First-principles data

[N12] monoclinic CuAlSTe(010) surface (Cc), 4.0 Å film (remark: doubtful: it includes the strain energy of another functional's geometry): surface energy = 0.24 J/m²
[r2SCAN] orthorhombic V3CAs(010) surface (Cmcm): surface energy = 1.67 J/m²
[EAM (force field)] Co5NiCu (R3m), (11-20) surface, 6.1 Å film: surface energy = 2.16 J/m²
[r2SCAN+rVV10] monoclinic C8H12Li2N2O13(10-1) surface (P21/m), terminated by LiO2 over H6O2: surface energy = 0.17 J/m²